compound & symmetry & method & result \\
\hline
Cr$_2$Se$_2$ICl & Pmm2 & r2SCAN+rVV10 & hole mass (along a) 0.26 m_e; hole mass (along b) 0.41 m_e; hole mass (along c) 5.6 m_e \\
CsNaAg$_2$Se$_2$ & P-3m1 & r2SCAN+rVV10 & hole mass (in the ab plane) 0.32 m_e; hole mass (along c) 5.3 m_e \\